| Formula | Space group | Method | Result |
|---|---|---|---|
| monoclinic SrLaO2(O2) | Cm | HSE | maximum magnitude of the atomic-sphere moment μ(O) 0.32 μ_B |
| V7O13 | P-1 | HSE | maximum magnitude of the atomic-sphere moment μ(V) 1.43 μ_B; maximum magnitude of the atomic-sphere moment μ(O) 0.10 μ_B |
| orthorhombic Mg2CoRuP2 | Ibam | HSE | maximum magnitude of the atomic-sphere moment μ(Co) 0.95 μ_B; maximum magnitude of the atomic-sphere moment μ(Ru) 0.12 μ_B |
| triclinic NiTeO2 | P1 | HSE | maximum magnitude of the atomic-sphere moment μ(Ni) 1.63 μ_B |
| hexagonal Sr4Mn3Ge3O15 | P63/m | HSE | maximum magnitude of the atomic-sphere moment μ(Mn) 3.20 μ_B |
| tetragonal Cs2NbBr2Cl4 | I4/mmm | HSE | maximum magnitude of the atomic-sphere moment μ(Nb) 0.64 μ_B |
| orthorhombic manganese chromite (MnCr2O4) | Pnma | HSE | maximum magnitude of the atomic-sphere moment μ(Mn) 4.30 μ_B; maximum magnitude of the atomic-sphere moment μ(Cr) 2.43 μ_B |
| monoclinic CuAl2(P2O7)2 | P21/c | HSE | maximum magnitude of the atomic-sphere moment μ(Cu) 0.76 μ_B |